Calculated properties

mBEEF predicts that cubic Laves phase Cr₂Nb has a cell volume of 320.4 Å³ and a number of atoms in the cell of 24.
DFT-PBE predicts that Ga₂NAs (space group P3m1) has a cell volume of 71.11 Å³ and a number of atoms in the cell of 4.
DFT (r2SCAN) predicts that wurtzite ZnS (space group P63mc) has a cell volume of 78.36 Å³ and a number of atoms in the cell of 4.
r2SCAN+rVV10 gives K2SnO3 (space group Cmc21) a cell volume (24 atoms) of 412.6 Å³.
DFT-PBEsol predicts that AlRbPH (space group P6₃mc) has a cell volume of 170.7 Å³, a number of atoms in the cell of 8 and a volume per atom of 21.34 Å³.
hybrid DFT (HSE06) gives Zr2RuIn (space group P4/mmm) a cell volume of 79.25 Å³ and a number of formula units Z of 1.
r2SCAN+rVV10 predicts that ZnSrO₂ (space group Pnma) has a cell volume of 217.0 Å³ and a number of atoms in the cell of 16.
DFT (r2SCAN) predicts that TiAl₂BaO₆ (space group P4/mmm) has a cell volume of 102.7 Å³ and a number of formula units Z of 1.
DFT (r2SCAN) predicts that Zn₆Nd₂Ge₃ (space group P6̄2m) has a cell volume (11 atoms) of 204.1 Å³.
DFT (r2SCAN) gives YCuAl3 (space group I4mm) a cell volume of 180.4 Å³, a number of formula units Z of 2 and a volume per atom of 18.04 Å³.
rev-vdW-DF2 gives SnSSe (space group C2/m) a cell volume of 295.9 Å³, a number of atoms in the cell of 12 and a volume per atom of 24.65 Å³.
PBE+U predicts that CrCu₃F₆ (space group I4/mmm) has a cell volume (Z = 2) of 263.2 Å³.
r2SCAN+rVV10 gives Zn₃La₄Sb₈ (space group I4̄2m) a cell volume of 818.7 Å³ and a number of atoms in the cell of 30.
r2SCAN+D4 gives MoO3·H2O (space group P-1) a cell volume of 154.3 Å³, a number of formula units Z of 2 and a volume per atom of 11.02 Å³.
PET-MAD-S 1.6 (machine-learned potential) gives Bi2ScIn3N6 (space group C2) a cell volume of 330.4 Å³ and a number of formula units Z of 2.
DFT (r2SCAN) predicts that In₅Au₂Sc₄ (space group P2/m) has a cell volume of 241.0 Å³ and a number of formula units Z of 1.
DFT-PBEsol predicts that Al3InGaAs5 (space group Pm) has a cell volume of 476.8 Å³ and a number of formula units Z of 2.
vdW-DF2 predicts that InAlP2 (space group I-42d) has a cell volume of 394.1 Å³ and a number of formula units Z of 4.
r2SCAN+rVV10 predicts that Tl2WBr8 (space group C2/m) has a cell volume of 764.5 Å³ and a number of formula units Z of 2.
DFT-PBE gives AlAu (space group P2₁/m) a cell volume (8 atoms) of 141.1 Å³.
MACE-MPA-0 (machine-learned potential) predicts that SrCaHfIrO6 (space group I-4) has a cell volume of 258.0 Å³ and a number of formula units Z of 2.
DFT (r2SCAN) gives Ru7Ir (space group P4/mmm) (remark: doubtful) a cell volume (Z = 1) of 114.5 Å³.
DFT (r2SCAN) predicts that PtTa₂Ti (space group P4₂/mmc) has a cell volume of 134.2 Å³ and a number of atoms in the cell of 8.
DFT-PBEsol predicts that In₉Mn₃Y (space group C2/m) has a cell volume of 539.0 Å³, a number of atoms in the cell of 26 and a volume per atom of 20.73 Å³.